wurtzite BeSe [P63mc], Cu on Be's site, in the growth that favours it most
functional: r²SCAN with HSE06 band edges
remark: further charges may be stable
formation energy with Fermi level at valence band top (charge 0): 0.41 eV
formation energy with Fermi level at valence band top (charge -1): 1.76 eV

pyrite-type CdS2, F-for-S substitution (FS), under the most favorable growth conditions for the defect
functional: r²SCAN with HSE06 band edges
formation energy with Fermi level at valence band top (charge -1): 1.44 eV

Ruddlesden–Popper Ba3Sn2O7, Ho-for-Ba substitution (HoBa), 4e position (0, 0, 0.19), grown under conditions most conducive to this defect
functional: r²SCAN with HSE06 band edges
formation energy with Fermi level at valence band top (charge +1): -1.26 eV
formation energy with Fermi level at valence band top (charge 0): 2.26 eV

C12H12CdCl2N2O2 [P-1, No. 2], Cd vacancy (VCd), in equilibrium with the competing phases the host would decompose into
functional: r²SCAN+rVV10 with HSE06 band edges
remark: further charges may be stable
formation energy with Fermi level at valence band top (charge +2): 2.11 eV
formation energy with Fermi level at valence band top (charge +1): 2.97 eV
formation energy with Fermi level at valence band top (charge 0): 4.03 eV
formation energy with Fermi level at valence band top (charge -1): 6.38 eV
formation energy with Fermi level at valence band top (charge -2): 8.48 eV

MoO3-II, H at an interstitial site (H_i), in equilibrium with the competing phases the host would decompose into
functional: r²SCAN+rVV10 with HSE06 band edges
remark: further charges may be stable
formation energy with Fermi level at valence band top (charge +1): -1.65 eV
formation energy with Fermi level at valence band top (charge 0): 0.65 eV

antiperovskite Ca3SnO, H at an interstitial site (H_i), under the most favorable growth conditions for the defect
functional: r²SCAN with HSE06 band edges
formation energy with Fermi level at valence band top (charge +1): 1.32 eV
formation energy with Fermi level at valence band top (charge 0): 1.56 eV
formation energy with Fermi level at valence band top (charge -1): 1.85 eV

Y2ZnO4 [C2/m, No. 12], Sm-for-Y substitution (SmY), most favourable growth environment for this defect, position 4i, (x, y, z) = (0.34, 0, 0.19)
functional: r²SCAN with HSE06 band edges
remark: further charges may be stable
formation energy with Fermi level at valence band top (charge 0): 0.03 eV

ZnSnSb2 [I-42d], Sb on Sn's site, in the growth that favours it most
functional: r²SCAN+rVV10 with HSE06 band edges
formation energy with Fermi level at valence band top (charge +1): 0.42 eV
formation energy with Fermi level at valence band top (charge 0): 0.81 eV